DFT results

| compound | symmetry | method | result |
|---|---|---|---|
| HoAuSeS | #156 | r2SCAN+rVV10 | unit-cell volume (4 atoms) 95.20 Å³ |
| TaNbInC | #164 | MACE-MPA-0 (machine-learned potential) | unit cell volume 129.0 Å³; number of atoms in the cell 8; volume per atom 16.13 Å³ |
| LiScBi2O6 | #146 | SevenNet-0 (machine-learned potential) | unit cell volume (hexagonal axes, Z = 3) 418.6 Å³ |
| BaSc2Sn3 | #51 | DFT (r2SCAN) | unit-cell volume (12 atoms) 361.4 Å³ |
| Fe2Pt3Co | #12 | PET-OMat-S (machine-learned potential) | unit-cell volume (12 atoms) 166.1 Å³ |
| LaPt2Zn2 | #123 | MS2 | unit cell volume (5 atoms) 95.99 Å³; volume per atom 19.20 Å³ |
| Ag4HgGe2S7 | #9 | DFT (r2SCAN) | conventional cell volume (Z = 4) 1270 Å³ |
| CaAl12 | I4/mmm | DFT (r2SCAN) | unit cell volume 458.6 Å³; number of atoms in the cell 26 |
| IrPtCo3Al5 | #99 | DFT-PBEsol | cell volume V 123.4 Å³; number of atoms in the cell 10; volume per atom 12.34 Å³ |
| Ta3W2Ti | #35 | r2SCAN+rVV10 | volume of the unit cell (Z = 2) 203.5 Å³; volume per atom 16.95 Å³ |
| dibismuth tetroxide | #141 | BEEF-vdW | unit-cell volume 220.8 Å³; number of atoms in the cell 12 |
| Sn3Pt2S8Se2 | #156 | r2SCAN+rVV10+SOC | unit cell volume (15 atoms) 329.1 Å³ |
| BaPb3 | #166 | DFT-PBEsol | unit cell volume (hexagonal axes) 1176 Å³; number of atoms in the cell 36; volume per atom 32.66 Å³ |
| MnSe2O6 | #14 | PBE+U | unit cell volume 265.3 Å³; number of formula units Z 2 |
| Sc2SeI2 | #166 | r2SCAN+rVV10 | cell volume V (hexagonal axes, Z = 3) 414.8 Å³ |
| MgInTeI | #160 | r2SCAN+rVV10 | unit cell volume (hexagonal axes) 439.4 Å³; number of formula units Z 3; volume per atom 36.62 Å³ |
| LiPtBe2 | Fm-3m | DFT-PBE | conventional cell volume (Z = 4) 171.5 Å³; volume per atom 10.72 Å³ |
| α-Y2TiO5 | - | DFT-PBEsol | cell volume 421.8 Å³; number of formula units Z 4; volume per atom 13.18 Å³ |
| Zn4GeSi3Sb8 | P-4 | DFT (LDA) | unit cell volume 428.3 Å³; number of formula units Z 1 |
| IrNiSi | #131 | MACE-MPA-0 (machine-learned potential) | unit cell volume (Z = 2) 83.01 Å³; volume per atom 13.83 Å³ |
| ZrTi4N5 | #87 | DFT-PBEsol | conventional cell volume 197.1 Å³; number of formula units Z 2 |
| AcLa2O4I | #123 | SevenNet-l3i5 (machine-learned potential) | conventional cell volume 174.8 Å³; number of formula units Z 1 |
| LaAgMgAl4 | #123 | HSE12s | conventional cell volume (Z = 1) 149.8 Å³ |
| copper indium ditelluride | #33 | DFT-PBE | cell volume V (Z = 4) 500.5 Å³ |